DFT results

| compound | symmetry | system | functional | remark | result |
|---|---|---|---|---|---|
| PbSnSeTe | Pmc2₁, no. 26 | - | HSEsol | - | calculated E_gap 0.66 eV |
| IrBa₂H₅ | I4mm, no. 107 | - | r2SCAN | - | average volume per atom 16.3 Å³ per atom |
| AuPt₂Ba₃ | Cmmm, no. 65 | - | r2SCAN | - | n(Ba 5p) per atom summed over filled states 6.0; E_F-referenced center of mass of the occupied Ba 5p partial DOS -13.99 eV; n(Pt 5d) per atom summed over filled states 9.5; E_F-referenced center of mass of the occupied Pt 5d partial DOS -2.52 eV; n(Au 5d) per atom summed over filled states 9.8; E_F-referenced center of mass of the occupied Au 5d partial DOS -4.70 eV |
| La2PtTe | R3m | - | r2SCAN+rVV10 | - | free-carrier plasma energy without interband screening 1.53 eV; minimum Drude plasma frequency over polarization directions 0.92 eV; lowest plasmon energy ħω_pl 12.85 eV; total solar absorptance of an opaque surface 59 %; luminous transmittance of a 10 nm thick film 61 %; spectral extent of optical hyperbolicity 0.00 eV |
| Zn₅TeSe₄ | I4̄m2, no. 119 | - | r2SCAN's bands fitted to HSE06's (with spin-orbit coupling) | - | HSE06+SOC band gap of the bands used 1.76 eV |
| SnS | Cmc2₁, no. 36 | - | r2SCAN+rVV10 | - | n(Sn 5s) per atom summed over filled states 1.8; Sn 5s-band center vs. VBM (occupied states) -5.58 eV; n(Sn 5p) per atom summed over filled states 1.8; n(S 3p) per atom summed over filled states 4.6; S 3p-band center vs. VBM (occupied states) -3.08 eV |
| BaNb2O6 | C2/m | -2.4% uniaxial strain along [001], other dimensions held | HSE06 | - | frequency of the lowest Γ-point optical mode (negative values denote imaginary frequencies) 82.94 cm⁻¹ |
| zircon (ZrSiO₄) | - | N dopant on an O site (NO) | r2SCAN | - | metastable transition level ε(+3/+2) measured from the VBM -0.13 eV |
| TiCsSe₂ | C2/c, no. 15 | - | r2SCAN | - | ΔE_f -1.49 eV per atom |
| AlCr₆Si | P4/mmm, no. 123 | - | PBEsol | doubtful | average DOS within approximately ±0.2 eV of the Fermi level 0.733 states/eV per atom; spin polarisation in the vicinity of the Fermi level -12.55 %; shear modulus (VRH average) 106.8 GPa; isotropic Young's modulus in the Voigt–Reuss–Hill (VRH) scheme 267.7 GPa; elastic stiffness coefficient c11 314.4 GPa; elastic stiffness coefficient c12 81.09 GPa |
| Bi₅Co₂Hf₄ | P2/m, no. 10 | - | r2SCAN+rVV10 | - | magnetic moment per atom 0.00 μB per atom |
| Au₁₂Pd₅Ba₂ | R3̄m, no. 166 | - | r2SCAN | - | free-carrier plasma energy without interband screening 3.87 eV; minimum Drude plasma frequency over polarization directions 3.49 eV; localized surface plasmon resonance quality factor −ε_1/ε_2 at 633 nm 0.07; total solar absorptance of an opaque surface 43 %; luminous transmittance of a 10 nm thick film 28 %; spectral extent of optical hyperbolicity 0.00 eV |
| BeRh(111) | Pm3̄m, no. 221 | outermost layer half a layer of Rh, subsurface Be | r2SCAN | - | shift of the outer Rh atoms toward the vacuum, relative to the slab midplane -0.08 Å |
| La2MgAl | P4/mmm | - | r2SCAN | - | ε_2 at 3 eV excluding the intraband (Drude) term 12; ε_2 at 5 eV excluding the intraband (Drude) term 3.6 |
| RhScF₆ | R3̄, no. 148 | - | r2SCAN | - | energy separation between the two highest valence bands 0.00 eV |
| Ga₃InSe₄ | P6₃mc, no. 186 | at T = 300 K | r2SCAN+rVV10 | - | median group velocity of heat-carrying phonons along the direction of lowest thermal conductivity 1.3 km/s; median heat-carrier lifetime in the least thermally conductive direction 76 ps |
| Si | - | substitutional Cd impurity (CdSi), under the most favorable growth conditions for the defect | r2SCAN with HSE06 band edges | further charges may be stable | formation energy E_f of the defect with charge -1 for a Fermi level at the top of the valence band 3.20 eV; formation energy E_f of the defect with charge -2 for a Fermi level at the top of the valence band 4.34 eV |
| Ba4Ta2O9 | P63/m | Ti on Ta's site | r2SCAN with HSE06 band edges | - | emission bandwidth at 300 K for electron capture by a center of charge 0 0.68 eV |
| ErCeS₃(100) | P2₁/m, no. 11 | outermost layer S, subsurface Er (out of ErS), S (out of ErS) and CeS | r2SCAN | - | vacuum work function 4.26 eV |
| HfInNaF₆ | P3̄1c, no. 163 | - | r2SCAN | - | convex hull distance ΔE_hull 68 meV/atom; atomisation energy per atom 5.00 eV per atom; crystallographic density D_x 4.32 g/cc; energy of formation including the spin-orbit interaction -3.318 eV per atom |
| V(110)/rock salt-type SrO(110) stack | - | - | r2SCAN+rVV10 | this method failed a lab check: a work of adhesion's change between two substrates | work of separation 1.96 J m⁻²; min(W_sep, 2γ_metal) 1.96 J m⁻²; Young contact angle θ_Y 109 degrees |
| AlAgTe₂ | I4̄2d, no. 122 | Te antisite on the Al site (TeAl) | r2SCAN+rVV10 with HSE06 band edges | - | transition level ε(+1/0) measured from the VBM 0.54 eV; transition level ε(+1/0) measured down from the CBM 1.58 eV; transition level ε(0/-1) measured from the VBM 0.97 eV; transition level ε(0/-1) measured down from the CBM 1.14 eV; transition level ε(-1/-2) measured from the VBM 1.75 eV; transition level ε(-1/-2) measured down from the CBM 0.36 eV |
| NiFr₆Si₂O₈ | P1̄, no. 2 | - | r2SCAN+U shifted to the HSE06 gap | - | refractive index (589 nm, 42° from c) 1.79; 589 nm refractive index along an indicatrix axis inclined at 27° to a 1.80; refractive index (589 nm, 48° from c) 1.83 |
| VTi₂Sc | P4/mmm, no. 123 | - | r2SCAN+SOC | - | Sc orbital moment for magnetization along the c axis -0.003 Bohr magnetons; Ti orbital moment for magnetization along the c axis -0.004 Bohr magnetons; V orbital moment for magnetization along the c axis -0.017 Bohr magnetons; Sc orbital moment for magnetization along the a axis -0.003 Bohr magnetons; Ti orbital moment for magnetization along the a axis -0.006 Bohr magnetons; V orbital moment for magnetization along the a axis -0.019 Bohr magnetons |